First-principles data

compound & symmetry & theory & result \\
\hline
trigonal GaSrPO & P3m1, No. 156 & mBEEF & conventional cell volume (4 atoms) 79.74 Å³ \\
Sr3Ga2As4 & C2/c & PBEsol & conventional cell volume (36 atoms) 955.7 Å³; volume per atom 26.55 Å³ \\
cubic HgCd3Te4 & P-43m, No. 215 & optB88-vdW & conventional cell volume 294.1 Å³; number of formula units Z 1; volume per atom 36.76 Å³ \\
tetragonal Hg2AgBSe4 & I-42m, No. 121 & r2SCAN+rVV10 & conventional cell volume 380.0 Å³; number of formula units Z 2; volume per atom 23.75 Å³ \\
trigonal Mg3NTe2 & P-3m1, No. 164 & r2SCAN+rVV10 & conventional cell volume 116.0 Å³; number of atoms in the cell 6 \\
SrO & P63/mmc & HSE06 & conventional cell volume (8 atoms) 136.0 Å³ \\
monoclinic GaB5P6 & Cm, No. 8 & MACE-MPA-0 (machine-learned potential) & conventional cell volume 307.4 Å³; number of atoms in the cell 24; volume per atom 12.81 Å³ \\
rhombohedral MoZrSi2 & R-3m, No. 166 & r2SCAN & conventional cell volume (hexagonal axes, 12 atoms) 208.5 Å³ \\
cubic Os3FeNb4Sb4 & P-43m, No. 215 & r2SCAN & conventional cell volume (12 atoms) 231.2 Å³ \\
orthorhombic ordered In0.5Ga0.5As0.5P0.5 & Pmn21, No. 31 & PBEsol & conventional cell volume 191.7 Å³; number of atoms in the cell 8; volume per atom 23.96 Å³ \\
trigonal Re3B4 & P-3m1, No. 164 & r2SCAN & conventional cell volume (14 atoms) 138.2 Å³ \\
monoclinic Ga8Ni3CoSr4 & Cm, No. 8 & r2SCAN & conventional cell volume 641.0 Å³; number of atoms in the cell 32; volume per atom 20.03 Å³ \\